Simulation summary

[r2SCAN meta-GGA] GaINiO6 (space group P-31c): Ga quadrupolar coupling constant C_Q (absolute value) = 11.5 MHz, maximum gallium nuclear quadrupole resonance (NQR) frequency = 5.76 MHz, I-site V_zz = 2.07 ×10²¹ V/m², (V_xx − V_yy)/V_zz at the I site = 0.00, I quadrupolar coupling constant C_Q (absolute value) = 34.5 MHz, maximum iodine nuclear quadrupole resonance (NQR) frequency = 10.3 MHz
[r2SCAN+rVV10] Br9Nb2Rb5S4 (space group Immm): S quadrupolar coupling constant C_Q (absolute value) = 31.1 MHz, maximum sulfur nuclear quadrupole resonance (NQR) frequency = 15.7 MHz
[r2SCAN meta-GGA] TiVAl6 (space group P4/mmm): V quadrupolar coupling constant C_Q (absolute value) = 3.10 MHz, maximum vanadium nuclear quadrupole resonance (NQR) frequency = 0.665 MHz
[r2SCAN meta-GGA] B2GeNbTa4 (space group I4/mcm): Nb quadrupolar coupling constant C_Q (absolute value) = 68.9 MHz, maximum niobium nuclear quadrupole resonance (NQR) frequency = 11.5 MHz, Ge-site V_zz = 3.14 ×10²¹ V/m², (V_xx − V_yy)/V_zz at the Ge site = 0.00, Ge quadrupolar coupling constant C_Q (absolute value) = 14.9 MHz, maximum germanium nuclear quadrupole resonance (NQR) frequency = 2.48 MHz
[r2SCAN meta-GGA] CoHf6Zn2 (space group P-62m): Zn quadrupolar coupling constant C_Q (absolute value) = 20.7 MHz, maximum zinc nuclear quadrupole resonance (NQR) frequency = 6.20 MHz
[r2SCAN meta-GGA] Al2B2CaO7 (space group R32): Al quadrupolar coupling constant C_Q (absolute value) = 11.2 MHz, maximum aluminum nuclear quadrupole resonance (NQR) frequency = 3.35 MHz, B-site V_zz = 2.72 ×10²¹ V/m², (V_xx − V_yy)/V_zz at the B site = 0.00, B quadrupolar coupling constant C_Q (absolute value) = 2.67 MHz, maximum boron nuclear quadrupole resonance (NQR) frequency = 1.34 MHz
[r2SCAN+rVV10] Hg3HfS2Cl6 (space group P21/c): S quadrupolar coupling constant C_Q (absolute value) = 14.4 MHz, maximum sulfur nuclear quadrupole resonance (NQR) frequency = 7.24 MHz
[r2SCAN+rVV10] La2Ru2I (space group P63/mmc): Ru quadrupolar coupling constant C_Q (absolute value) = 56.1 MHz, maximum ruthenium nuclear quadrupole resonance (NQR) frequency = 16.8 MHz, I-site V_zz = 6.57 ×10²¹ V/m², (V_xx − V_yy)/V_zz at the I site = 0.00, I quadrupolar coupling constant C_Q (absolute value) = 109 MHz, maximum iodine nuclear quadrupole resonance (NQR) frequency = 32.8 MHz